Formula, Symmetry, System, Method, Remark, Energy of formation [eV per atom]
Co3Si, Cmcm, -, r²SCAN, -, -0.23
In4Zr3HfN8, I4mm, -, BEEF-vdW, doubtful: it includes the strain energy of another functional's geometry, -0.59
FeCoGa, P3m1, -, GGA-PBEsol, -, -0.22
SnAg2MgSSe3, Cm, -, HSE, -, -0.61
Cs2SrV3F12, C2/m, -, r2SCAN+U, -, -3.37
Rh2MnV, P4/mmm, -, r²SCAN, -, -0.41
Gd2OS2, P2_1/c, -, r²SCAN, -, -2.88
Mo0.629W0.371Se2, R3m, random solid solution, r2SCAN+rVV10, -, -0.70